r²SCAN+rVV10 gives Ir-193 Mossbauer data on yttrium iridium antimonide (Y10IrSb5) in Pmc21 an iridium isomer shift referenced to metallic iridium of 2.86 mm/s.

r2SCAN meta-GGA gives the 193Ir Mössbauer spectrum of TaNb2Ir in Ama2 an iridium isomer shift referenced to metallic iridium of 1.56 mm/s.

r2SCAN meta-GGA gives Ir-193 Mossbauer data on V9Ir intermetallic in C2/m an iridium isomer shift referenced to metallic iridium of 2.20 mm/s.

r2SCAN meta-GGA predicts that Ir-193 Mossbauer data on Sr2IrZn7 intermetallic in P-4m2 has an iridium isomer shift referenced to metallic iridium of 0.43 mm/s.

r2SCAN meta-GGA predicts that Ir-193 Mossbauer data on calcium iridium tin boride (Ca2Ir2Sn2B) in C2/m has an iridium isomer shift referenced to metallic iridium of 0.57 mm/s.

r2SCAN meta-GGA gives Ir-193 Mossbauer data on yttrium ruthenium iridium phosphide (YRuIrP2) in I-4m2 an iridium isomer shift referenced to metallic iridium of -0.68 mm/s.

r²SCAN+rVV10 gives Ir-193 Mossbauer data on Sr2LaIr intermetallic in Amm2 an iridium isomer shift referenced to metallic iridium of 2.94 mm/s.

r2SCAN meta-GGA gives Ir-193 Mossbauer data on La5IrSn2 intermetallic in Pbam an iridium isomer shift referenced to metallic iridium of 3.16 mm/s.

r2SCAN meta-GGA gives Ir-193 Mossbauer data on yttrium nickel iridium germanide (Y2Ni4IrGe3) in P-4m2 an iridium isomer shift referenced to metallic iridium of 0.80 mm/s.

r2SCAN meta-GGA predicts that the 193Ir Mössbauer spectrum of Sr2IrGe2 in C2/m has an iridium isomer shift referenced to metallic iridium of 0.49 mm/s.

r2SCAN meta-GGA predicts that Ir-193 Mossbauer data on TiIrAu intermetallic in C2/m has an iridium isomer shift referenced to metallic iridium of 0.84 mm/s.

r2SCAN meta-GGA gives Ir-193 Mossbauer data on Sc2NiIrAl4 intermetallic in Amm2 an iridium isomer shift referenced to metallic iridium of 1.28 mm/s.

r2SCAN meta-GGA predicts that Ir-193 Mossbauer data on Rh3Ir intermetallic in Cmmm has an iridium isomer shift referenced to metallic iridium of 0.66 mm/s.

r2SCAN meta-GGA gives Ir-193 Mossbauer data on YIr2Al2 intermetallic in I4/mmm an iridium isomer shift referenced to metallic iridium of 1.66 mm/s.

r2SCAN meta-GGA predicts that the 193Ir Mössbauer spectrum of Ca6IrAu2 in P21/c has an iridium isomer shift referenced to metallic iridium of 3.21 mm/s.

r2SCAN meta-GGA gives Ir-193 Mossbauer data on IrO(PO4) in C2/c an iridium isomer shift referenced to metallic iridium of -0.53 mm/s.

r2SCAN meta-GGA gives Ir-193 Mossbauer data on sodium iridium chloride (Na3IrCl6) in P21/c an iridium isomer shift referenced to metallic iridium of -2.11 mm/s.

r2SCAN meta-GGA predicts that Ir-193 Mossbauer data on Ca2NiIrSn2 intermetallic in Ibam has an iridium isomer shift referenced to metallic iridium of -0.38 mm/s.

r2SCAN meta-GGA predicts that Ir-193 Mossbauer data on Ti3Ir2Pt intermetallic in Cmmm has an iridium isomer shift referenced to metallic iridium of 1.21 mm/s.

r2SCAN meta-GGA predicts that Ir-193 Mossbauer data on La2IrZn3 intermetallic in Cm has an iridium isomer shift referenced to metallic iridium of 1.31 mm/s.

r2SCAN meta-GGA predicts that Ir-193 Mossbauer data on Mg8IrZn2 intermetallic in Imm2 has an iridium isomer shift referenced to metallic iridium of 0.57 mm/s.

r2SCAN meta-GGA gives Ir-193 Mossbauer data on skutterudite IrSb3 an iridium isomer shift referenced to metallic iridium of -0.48 mm/s.

r2SCAN meta-GGA gives the 193Ir Mössbauer spectrum of YbIrSi in Pnma an iridium isomer shift referenced to metallic iridium of 0.52 mm/s.

r2SCAN meta-GGA gives Ir-193 Mossbauer data on BaIrTeO6 in P312 an iridium isomer shift referenced to metallic iridium of -0.98 mm/s.

r2SCAN meta-GGA gives the 193Ir Mössbauer spectrum of CaIr2Zn2B in P4/mmm an iridium isomer shift referenced to metallic iridium of -0.13 mm/s.

r2SCAN meta-GGA predicts that Ir-193 Mossbauer data on LaIrSn2 intermetallic in Immm has an iridium isomer shift referenced to metallic iridium of -0.34 mm/s.

r2SCAN meta-GGA predicts that Ir-193 Mossbauer data on YRhIr intermetallic in Imma has an iridium isomer shift referenced to metallic iridium of 1.29 mm/s.

r2SCAN meta-GGA predicts that Ir-193 Mossbauer data on TiNbVIr intermetallic in F-43m has an iridium isomer shift referenced to metallic iridium of 1.71 mm/s and a quadrupolar splitting for Ir of 0.00 mm/s.

r2SCAN meta-GGA predicts that Ir-193 Mossbauer data on Mg2NiIr intermetallic in Fm-3m has an iridium isomer shift referenced to metallic iridium of 0.27 mm/s and a quadrupolar splitting for Ir of 0.00 mm/s.